Simulation summary

[GGA-PBE] PtMgSe2 in C2/m: unit cell volume (8 atoms) = 173.3 Å³
[r²SCAN] KNaGa2O(BO3)2 in P-31c: unit cell volume = 325.8 Å³, number of atoms in the cell = 26
[r²SCAN] Y12Al7As in I4/mcm: unit cell volume = 2092 Å³, number of atoms in the cell = 80, volume per atom = 26.15 Å³
[GGA-PBE] K2TaCl6 (potassium hexachlorotantalate(IV)) in Fm-3m: unit cell volume (Z = 4) = 1036 Å³
[GGA-PBEsol] Hg2Mg3Te5 in R3m: unit cell volume (hexagonal axes) = 1016 Å³, number of formula units Z = 3
[optB88-vdW] AuCu3-type YIn3: unit cell volume (Z = 1) = 100.0 Å³, volume per atom = 25.00 Å³
[EAM (force field)] Co2Pt6Ni in Fmmm: unit cell volume = 487.9 Å³, number of formula units Z = 4
[GGA-PBEsol] La2Ni4AuSb3 in P-4m2: unit cell volume (Z = 1) = 192.0 Å³
[r2SCAN+rVV10] Na2OsF7 in P-1: unit cell volume (Z = 6) = 858.6 Å³
[GGA-PBEsol] Ba2SrO3 in Cmcm: unit cell volume = 450.0 Å³, number of atoms in the cell = 24, volume per atom = 18.75 Å³
[DFT-LDA] SnPb3S4 in Pm: unit cell volume (Z = 1) = 198.5 Å³, volume per atom = 24.81 Å³
[GGA-PBE] LaOsP in P2_13: unit cell volume (12 atoms) = 253.7 Å³
[GGA-PBEsol] Mn8Ru3Pd in P4/mmm (remark: doubtful): unit cell volume (Z = 1) = 149.1 Å³
[r2SCAN+rVV10] gamma-Ti3O5 in C2/c: unit cell volume (32 atoms) = 339.5 Å³, volume per atom = 10.61 Å³
[SevenNet-l3i5 (machine-learned potential)] BaSr2Y4O9 in R3: unit cell volume (hexagonal axes) = 812.3 Å³, number of formula units Z = 3
[MACE-MPA-0+D3(BJ) (machine-learned potential)] ScZn2SbSO5 in P1: unit cell volume (Z = 1) = 125.0 Å³, volume per atom = 12.50 Å³
[r2SCAN+rVV10] TaNb2WC4 in R3m: unit cell volume (hexagonal axes, 24 atoms) = 262.3 Å³
[MACE-MPA-0 (machine-learned potential)] BaCo2P4 in I4/mmm: unit cell volume (14 atoms) = 245.2 Å³
[r2SCAN+rVV10] C7H11ClN2O2S in P-1: unit cell volume (48 atoms) = 470.9 Å³, volume per atom = 9.810 Å³
[r²SCAN] spinel Y2MgTe4: unit cell volume = 1973 Å³, number of formula units Z = 8, volume per atom = 35.24 Å³
[r2SCAN+D4] CuHgSeBr in Pmma: unit cell volume (Z = 4) = 410.2 Å³, volume per atom = 25.64 Å³
[DFT-LDA] half-Heusler TiPdGe: unit cell volume (12 atoms) = 198.4 Å³
[GGA-PBEsol] Nb2WMo8 in C2/m: unit cell volume (22 atoms) = 345.6 Å³
[r²SCAN] Ni2CuAl3 in Cmmm: unit cell volume = 145.1 Å³, number of formula units Z = 2